Calculated properties

| compound | space group | system | functional | remark | result | measured |
|---|---|---|---|---|---|---|
| Cs2WCl6 | I4/mmm | - | r2SCAN+rVV10 | - | crystal density 4.17 g/cc; decomposition energy ΔE_d (compound minus competing phases) -55 meV/atom; cohesion energy 3.76 eV/atom | - |
| InGaSi2Te6 | R3 | - | r2SCAN+rVV10 | - | atomic volume 30.1 A^3/atom | - |
| Al2GaP2As | I-4m2 | - | DFT-LDA | doubtful | m_e* 0.34 m0 | - |
| Na2Au2Sn | R-3m | wavelength: 633, thickness: 10 | DFT (PBEsol) | - | lowest principal plasma energy 3.90 eV; middle principal plasma frequency normalised by the highest 1; spectral reflectance at 633 nm 61 %; plasmonic quality factor −ε_1/ε_2 at 633 nm 0.13; L* 84; colour coordinate a* -6 | - |
| tetragonal BiOI | - | - | r2SCAN+rVV10 | - | net spin moment 0.00 μB per atom | - |
| BaAl4 | I4/mmm | - | r2SCAN meta-GGA | - | formation energy per atom -0.28 eV/atom | formation enthalpy = -28 kcal/mol (298 K) |
| W3MoS4Se4 | Pm | - | PET-OMat-S (machine-learned potential) | doubtful: it includes the strain energy of another functional's geometry | formation energy per atom -0.68 eV/atom | - |
| cubic Li2S | - | - | r2SCAN's bands fitted to HSE06's (with spin-orbit coupling) | - | band-gap energy of the bands employed, from HSE06 with spin-orbit coupling (SOC) 4.30 eV | - |
| Cs3As5O9 | P31m | - | r2SCAN meta-GGA | - | crystal density 3.95 g/cc; decomposition energy ΔE_d (compound minus competing phases) -25 meV/atom; cohesion energy 4.01 eV/atom | - |
| TaCO4 | Cmmm | - | r2SCAN+D4 | without LO-TO splitting | ω_max(Γ) 1720 cm⁻¹ | - |
| NaCl-type CuBr | - | - | r2SCAN meta-GGA | - | crystal density 6.21 g/cc; cohesion energy 2.79 eV/atom | CuBr (F-43m): density = 5.05 g/cm³, cohesive energy = 2.89 eV per atom (heats of formation) |
| BPS4 | I-4 | - | PET-OMAD-S (machine-learned potential) | - | frequency of the lowest Γ-point optical mode (negative values denote imaginary frequencies) 120.1 cm⁻¹ | - |